| Compound | Symmetry | Theory | Result |
|---|---|---|---|
| Cs2PdC2 | P-3m1 | r2SCAN meta-GGA | energy above hull (E_hull) 0.0 meV per atom; cohesive energy 4.19 eV atom⁻¹; crystal density 4.46 g/cm³ |
| rhombohedral UIBrF | R3m, No. 160 | r²SCAN+rVV10 | energy above hull (E_hull) 0.0 meV per atom; cohesive energy 4.82 eV atom⁻¹; crystal density 6.78 g/cm³; SOC-corrected formation energy -2.307 eV atom⁻¹ |
| monoclinic Sn(BF₄)₂ | C2/m, No. 12 | r²SCAN+rVV10 | energy above hull (E_hull) 0.0 meV per atom; cohesive energy 5.02 eV atom⁻¹; crystal density 3.80 g/cm³; SOC-corrected formation energy -2.909 eV atom⁻¹ |
| tetragonal GaCrAsO₆ | P4₂nm, No. 102 | r²SCAN+U | energy above hull (E_hull) 36 meV per atom; crystal density 5.71 g/cm³ |